Computed values

Formula, Symmetry, System, Theory, Remark, Result
cubic Ir(111) grown on α-Ti3AlC2(0001), -, -, r²SCAN+rVV10, -, ideal work of separation 6.18 J/m²; shortest interfacial contact distance 2.50 Å; contact potential difference Φ(Ir) − Φ(Ti3AlC2) 0.832 eV
Y4NiCu3, P4/mmm, on the lattice of Sc4NiCu3, DFT-r2SCAN, -, average DOS within approximately ±0.2 eV of the Fermi level 0.565 states/eV per atom
cubic ordered Hg0.25Zn0.75S, #215, -, DFT-r2SCAN, signs depend on the cell's orientation, ionic part of the EO coefficient r41 -2.08 pm/V
trigonal AlBiIn5P5, #156, -, TM, doubtful: it includes the strain energy of another functional's geometry, ΔEf -0.10 eV per atom
monoclinic Pd8AlSi2 (palladium aluminum silicide), #12, -, DFT-r2SCAN, -, C46 0.6 GPa
orthorhombic LiLa2ScS5 (lithium lanthanum scandium sulfide), #36, -, DFT-r2SCAN, -, "b-axis hole effective mass 1.1 m_e; a-axis hole mass mh,a 1.5 m_e; hole mass parallel to the c-axis 1.5 m_e"
tetragonal TaCo2B2 (tantalum cobalt boride), #139, -, DFT-r2SCAN, -, "lightness (L*) 79; CIELAB a* (+ red, − green) 1; CIELAB b* (+ yellow, − blue) 5; C* (CIELAB color) 6"
LiHf4Te8, C2/m, -, DFT-r2SCAN, -, mean atomic volume 30.2 Å3/atom
Cs2AlP3O10, P21/c, at 300 K, DFT-r2SCAN, -, phononic part of the thermal conductivity for heat flow along the crystallographic a axis 0.44 W/(m K); b-axis lattice thermal conductivity 0.68 W/(m K); phonon thermal conductivity parallel to c 0.93 W/(m K)
orthorhombic CsYbGaTe3 (cesium ytterbium gallium telluride), #63, -, r²SCAN+rVV10, -, computed band gap 0.00 eV
monoclinic C14H12Br2O2, #15, -, r²SCAN+rVV10, -, energy above the convex hull 233 meV per atom; cohesive energy of the solid 4.93 eV per atom; volumetric mass density 1.91 g/cm3
cubic calcium sulfide (CaS), #216, temperature: 300, "Boltzmann equation in PET-MAD, on a structure that the potential relaxed and DFT didn't", -, "average lattice thermal conductivity at 300 K from the Boltzmann transport equation with a machine-learned potential 22.18 W/(m K); lattice contribution to the thermal conductivity at 300 K, maximum over all directions (Boltzmann transport, machine-learnt potential) 22.18 W/(m K); min. principal κL (300 K, BTE, MLIP) 22.18 W/(m K); κph anisotropy ratio (max/min, 300 K, MLFF + BTE) 1.00; mean phonon thermal conductivity κph at 300 K for isotopically pure material (Boltzmann transport, machine-learned force field) 22.64 W/(m K); average phonon broadening relative to mode frequency at 300 K from the BTE with a machine-learning force field 0.83 %"
Pt5Al3, Pbam, -, DFT-r2SCAN, -, average volume of platinum atoms by Bader partitioning 20.3 Å3; average volume of aluminum atoms by Bader partitioning 4.8 Å3
orthorhombic Cs2Te5 (cesium telluride), #63, valence-band holes, HSE06 with spin–orbit coupling, -, thermoelectric power at 900 K and a carrier density of 1e+18 cm⁻³ 256 μV K⁻¹; thermoelectric power at 900 K and a carrier density of 1e+19 cm⁻³ 408 μV K⁻¹; thermoelectric power at 900 K and a carrier density of 1e+20 cm⁻³ 235 μV K⁻¹; thermoelectric power at 900 K and a carrier density of 1e+21 cm⁻³ 105 μV K⁻¹
Bi2Si2O7, C2/m, -, DFT-r2SCAN, -, ΔEf -2.24 eV per atom
orthorhombic Cu2FeGeSe4, #31, -, DFT-PBEsol, not the ground state, average DOS within approximately ±0.4 eV of the Fermi level 0.430 states/eV per atom; spin polarization ratio near the Fermi energy -54.27 %; highest spin moment of any atom 3.018 Bohr magnetons
monoclinic S2Sb, #12, interstitial H atom, "r²SCAN+rVV10, against HSE06's band edges", -, deepest defect level measured from the nearest band edge 0.71 eV; depth of the donor charge transition level from the CBM 1.01 eV; acceptor level above the VBM 0.71 eV; formation energy of interstitial H⁺ with the Fermi level at the valence band maximum 0.46 eV
rhombohedral Mg-Hf-Co compound Mg2HfCo9, #166, -, DFT-r2SCAN, -, mean atomic volume 12.9 Å3/atom
Na2Ga2GeS6, Fdd2, -, DFT-r2SCAN, signs depend on the cell's orientation, second-harmonic generation coefficient d31 4.83 pm/V; second-harmonic generation coefficient d32 -3.25 pm/V; second-harmonic generation coefficient d33 1.82 pm/V
Ba2SrSnN, P4/mmm, -, r²SCAN+rVV10, -, absolute value of the spin moment μS at the Sn site (SOC included) 0.20 Bohr magnetons; absolute value of the spin moment μS at the N site (SOC included) 0.30 Bohr magnetons; net spin magnetisation including spin-orbit coupling 0.72 μB per formula unit
rhombohedral Ba2BrN, #166, -, r²SCAN+rVV10, -, B/G 2.24; longitudinal acoustic velocity 3.66 km/s; shear wave velocity 1.94 km/s; average elastic wave velocity vm 2.17 km/s; θ_Debye 210 K; minimum phonon thermal conductivity 0.45 W/(m K)
rhombohedral Sr3BiO6 (strontium bismuth oxide), #148, -, OFR2, -, computed band gap 0.00 eV
tetragonal Y2ScAgN (yttrium scandium silver nitride), #123, -, DFT-r2SCAN, -, absorptive part of the interband relative permittivity at 3 eV 8.2; absorptive part of the interband relative permittivity at 5 eV 5.5
tetragonal Mg-Zr compound Mg5Zr4, #139, "(110) surface, 13.9 Å thick layer", WC, -, average DOS within approximately ±0.2 eV of the Fermi level 1.227 states/eV per atom
monoclinic La2AuS4 (lanthanum gold sulfide), #14, -, r²SCAN shifted to the HSE06 gap, -, "computed offset of the absorption onset above the band gap 0.25 eV; E_onset (direct absorption, α = 10/μm) 3.09 eV; α_dir(589 nm) 0.00 per μm; limiting efficiency of a 0.5-micrometre-thick solar cell based on the direct absorption spectrum 7.3 %"
YZrIn2, Pmmm, -, DFT-r2SCAN, -, density of electronic states at εF 0.53 per eV per atom
ilmenite-type CuO3V, #148, "Dy substitutional on Cu, in the growth regime where the defect forms most readily", r²SCAN with HSE06 band edges, further charges may be stable, defect formation energy E^f for a mid-gap Fermi level 1.70 eV
cubic INa6O5Sb, #216, -, DFT-r2SCAN, -, effective mass of electrons 0.44 m_e
Heusler Ru2MnGa, Fm-3m, "(111) surface, ending in Ga over Ru and, on the other side, ending in Ru over Mn", DFT-r2SCAN, -, "avg. surface energy γs 3.00 J/m²; average of the principal surface stresses (mean of both faces, tension positive) 0.7 N/m"
CrMn4Co10Ge5, R-3m, -, DFT-r2SCAN, -, occupation n_4s per Ge atom 1.4; Ge 4s-band center vs. EF (occupied states) -10.06 eV; occupation n_4p per Ge atom 3.2; Ge 4p-band center vs. EF (occupied states) -4.64 eV
monoclinic Sc-Cu-Zn compound ScCu3Zn9, #12, -, DFT-r2SCAN, -, spectral width of the indefinite-permittivity range 0.00 eV; average interband contribution to Im(ε) in the 800–2500 nm range 51
tetragonal TaGaP (tantalum gallium phosphide), #129, in the TaSiP lattice, HSE03, -, lowest optical phonon frequency at Γ (imaginary shown as negative) 90.47 cm⁻¹